Simulation summary

* NbOBr2 (C2): r2SCAN and r2SCAN+rVV10 (remark: signs depend on the cell's orientation) Pockels coefficient (r22) -40.0 pm/V, Pockels coefficient (r12) -3.94 pm/V, Pockels coefficient (r32) -2.73 pm/V, Pockels coefficient (r43) -2.32 pm/V, Pockels coefficient (r52) -0.59 pm/V, Pockels coefficient (r41) 0.46 pm/V
* K₃VO₂(SO₄)₂ (#4): r2SCAN (remark: signs depend on the cell's orientation) Pockels coefficient (r22) -2.76 pm/V, Pockels coefficient (r32) 0.49 pm/V, Pockels coefficient (r41) 0.37 pm/V, Pockels coefficient (r63) -0.36 pm/V, Pockels coefficient (r43) 0.32 pm/V, Pockels coefficient (r52) -0.28 pm/V
* Be2Ge2As3P (C2): r2SCAN (remark: signs depend on the cell's orientation) Pockels coefficient (r61) 1.01 pm/V, Pockels coefficient (r12) 0.99 pm/V, Pockels coefficient (r41) -0.97 pm/V, Pockels coefficient (r63) -0.84 pm/V, Pockels coefficient (r43) -0.84 pm/V, Pockels coefficient (r52) -0.84 pm/V
* Bi6HfO8(PO4)2 (C2): r2SCAN (remark: signs depend on the cell's orientation) Pockels coefficient (r43) 3.69 pm/V, Pockels coefficient (r32) 2.91 pm/V, Pockels coefficient (r61) 1.77 pm/V, Pockels coefficient (r22) 1.48 pm/V, Pockels coefficient (r52) -0.60 pm/V, Pockels coefficient (r41) 0.38 pm/V
* hilgardite-1A (Ca₂B₅O₉Cl·H₂O) (#1): r2SCAN (remark: signs depend on the cell's orientation) Pockels coefficient (r32) -0.41 pm/V, Pockels coefficient (r43) -0.22 pm/V, Pockels coefficient (r33) 0.22 pm/V, Pockels coefficient (r12) 0.17 pm/V, Pockels coefficient (r62) 0.12 pm/V, Pockels coefficient (r52) 0.10 pm/V
* Ca4Al6O12(SO4) (I-4): r2SCAN (remark: signs depend on the cell's orientation) Pockels coefficient (r63) 0.78 pm/V, Pockels coefficient (r41) 0.72 pm/V, Pockels coefficient (r13) -0.53 pm/V, Pockels coefficient (r51) -0.17 pm/V
* LaMoN3 (R3c): r2SCAN (remark: signs depend on the cell's orientation) Pockels coefficient (r33) -13.7 pm/V, Pockels coefficient (r51) -13.3 pm/V, Pockels coefficient (r13) -4.79 pm/V, Pockels coefficient (r22) -4.06 pm/V
* GeO2 (Cc): r2SCAN (remark: signs depend on the cell's orientation) Pockels coefficient (r11) -1.85 pm/V, Pockels coefficient (r53) 1.05 pm/V, Pockels coefficient (r21) 0.71 pm/V, Pockels coefficient (r31) 0.70 pm/V, Pockels coefficient (r23) 0.69 pm/V, Pockels coefficient (r42) 0.45 pm/V
* BaCu₂SnSeS₃ (#1): r2SCAN and r2SCAN+rVV10 (remark: signs depend on the cell's orientation) Pockels coefficient (r31) -0.69 pm/V, Pockels coefficient (r61) 0.62 pm/V, Pockels coefficient (r23) 0.40 pm/V, Pockels coefficient (r53) 0.40 pm/V, Pockels coefficient (r12) 0.33 pm/V, Pockels coefficient (r42) 0.24 pm/V
* GeSiON2 (Cm): r2SCAN (remark: signs depend on the cell's orientation) Pockels coefficient (r62) -0.40 pm/V, Pockels coefficient (r21) -0.29 pm/V, Pockels coefficient (r53) 0.29 pm/V, Pockels coefficient (r31) 0.02 pm/V
* KYP₄O₁₂ (#4): r2SCAN (remark: signs depend on the cell's orientation) Pockels coefficient (r43) -0.74 pm/V, Pockels coefficient (r32) -0.61 pm/V, Pockels coefficient (r22) -0.38 pm/V, Pockels coefficient (r41) 0.16 pm/V, Pockels coefficient (r12) -0.16 pm/V, Pockels coefficient (r52) 0.11 pm/V
* orthorhombic ZnSiN₂ (#33): r2SCAN (remark: signs depend on the cell's orientation) Pockels coefficient (r13) -0.26 pm/V, Pockels coefficient (r42) 0.24 pm/V, Pockels coefficient (r23) -0.06 pm/V, Pockels coefficient (r51) -0.01 pm/V, Pockels coefficient (r33) 0.00 pm/V
* LiGe2N3 (Cmc21): r2SCAN (remark: signs depend on the cell's orientation) Pockels coefficient (r13) -0.73 pm/V, Pockels coefficient (r23) -0.53 pm/V, Pockels coefficient (r51) -0.51 pm/V, Pockels coefficient (r33) -0.23 pm/V, Pockels coefficient (r42) -0.11 pm/V
* LaY₂ScSe₆ (#146): r2SCAN and r2SCAN+rVV10 (remark: signs depend on the cell's orientation) Pockels coefficient (r13) 1.25 pm/V, Pockels coefficient (r22) 1.12 pm/V, Pockels coefficient (r11) -1.04 pm/V, Pockels coefficient (r33) 0.62 pm/V, Pockels coefficient (r51) 0.51 pm/V, Pockels coefficient (r41) -0.04 pm/V
* CaY₄S₇ (#8): r2SCAN (remark: signs depend on the cell's orientation) Pockels coefficient (r13) -2.89 pm/V, Pockels coefficient (r33) 2.74 pm/V, Pockels coefficient (r53) -2.44 pm/V, Pockels coefficient (r23) 1.53 pm/V, Pockels coefficient (r51) -1.48 pm/V, Pockels coefficient (r11) -1.32 pm/V
* Cu₃TaTeSe₃ (#160): r2SCAN (remark: signs depend on the cell's orientation) Pockels coefficient (r33) -1.39 pm/V, Pockels coefficient (r13) 0.79 pm/V, Pockels coefficient (r51) 0.57 pm/V, Pockels coefficient (r22) 0.20 pm/V
* Ca₂TiO(PO₄)₂ (#9): r2SCAN (remark: signs depend on the cell's orientation) Pockels coefficient (r33) -22.6 pm/V, Pockels coefficient (r13) -12.3 pm/V, Pockels coefficient (r53) -11.1 pm/V, Pockels coefficient (r11) -10.6 pm/V, Pockels coefficient (r31) -10.6 pm/V, Pockels coefficient (r51) -8.27 pm/V
* CaCu2F8 (I422): r2SCAN (remark: signs depend on the cell's orientation) Pockels coefficient (r41) -0.84 pm/V
* Cu₂Al₂Te₃S (#5): r2SCAN and r2SCAN+rVV10 (remark: signs depend on the cell's orientation) Pockels coefficient (r63) -1.33 pm/V, Pockels coefficient (r52) -1.24 pm/V, Pockels coefficient (r41) -1.18 pm/V, Pockels coefficient (r43) -1.18 pm/V, Pockels coefficient (r32) -0.98 pm/V, Pockels coefficient (r12) 0.79 pm/V
* PtGaTaO6 (P42nm): r2SCAN (remark: signs depend on the cell's orientation) Pockels coefficient (r33) 1.75 pm/V, Pockels coefficient (r13) 0.85 pm/V, Pockels coefficient (r51) 0.66 pm/V
* CuGa₅S₈ (#111): r2SCAN (remark: signs depend on the cell's orientation) Pockels coefficient (r41) 2.37 pm/V, Pockels coefficient (r63) 1.65 pm/V
* rhombohedral CsGeCl₃ (#160): r2SCAN and r2SCAN+rVV10 (remark: signs depend on the cell's orientation) Pockels coefficient (r51) -18.9 pm/V, Pockels coefficient (r33) -14.1 pm/V, Pockels coefficient (r22) 10.9 pm/V, Pockels coefficient (r13) -9.45 pm/V
* Mg₂AlSbO₆ (#146): r2SCAN (remark: signs depend on the cell's orientation) Pockels coefficient (r13) -1.20 pm/V, Pockels coefficient (r33) 0.37 pm/V, Pockels coefficient (r22) -0.30 pm/V, Pockels coefficient (r11) -0.26 pm/V, Pockels coefficient (r41) 0.09 pm/V, Pockels coefficient (r51) 0.04 pm/V